| Compound | Space group | System | Functional | Result |
|---|---|---|---|---|
| CuAlCOCl4(011) surface | No. 2 | top layer O (out of OCl), then C, Cl (out of OCl) and Cu, from the bulk band edges | HSE06 | surface ionization energy 7.60 eV |
| TlAg2Zn2(AsO4)3(010) surface | No. 15 | - | r²SCAN | surface ionization energy 5.93 eV |
| Sr2GeSe2S2(110) surface | No. 40 | top layer Se, then S, from the bulk band edges | HSE06 | surface ionization energy 6.79 eV |
| hexagonal triberyllium dinitride(11-20) surface | - | top layer Be3N2, then Be3N2, from the bulk band edges | r²SCAN | surface ionization energy 5.70 eV |
| Cd5S2Te3(100) surface | No. 44 | t_film = 4.4 Å | GGA-PBEsol | surface ionization energy 5.62 eV |
| Cu2GaBS4 | I-4 | (101) surface, ending in S over B, S and Ga, from the bulk band edges | HSE06 | surface ionization energy 6.25 eV |
| Sr6YRh(BO3)6 | R-3 | (3-2-12) surface, ending in O over O, O and O, from the bulk band edges | r²SCAN | surface ionization energy 5.32 eV |
| C6H8Cl2CuN2(100) surface | No. 12 | top layer H2Cl, then 2 H, from the bulk band edges | HSE06 | surface ionization energy 7.26 eV |
| BaFe2(SeO3)4(10-2) surface | No. 13 | top layer a half layer of Fe, then Se, from the bulk band edges | HSE06 | surface ionization energy 7.03 eV |
| germanium(II) iodide(111) surface | No. 227 | - | r²SCAN | surface ionization energy 5.87 eV |
| Ru2Ge3 | Pbcn | (100) surface, ending in Ge over 2 Ru, from the bulk band edges | r²SCAN | surface ionization energy 4.64 eV |
| Sb2S2Te | - | sheet, two layers, turned 180°, S over S | GGA-PBEsol | ionization potential 5.67 eV |
| ZnAlAsSe(11-20) surface | No. 160 | t_film = 8.0 Å | TASK | surface ionization energy 5.95 eV |
| alpha-silver antimony disulfide(101) surface | No. 15 | - | r²SCAN | surface ionization energy 5.26 eV |
| andalusite-type Al2GeO5(121) surface | - | top layer Al (out of AlO), then 2 O (out of Al2Ge2O7), Al, O, Al2Ge2O5 (out of Al2Ge2O7), O (out of AlO) and O, from the bulk band edges | r²SCAN | surface ionization energy 7.59 eV |
| Cu3VTe3Se(11-20) surface | No. 160 | top layer a half layer of Cu2Te2, then CuVTeSe, from the bulk band edges | HSE06 | surface ionization energy 4.61 eV |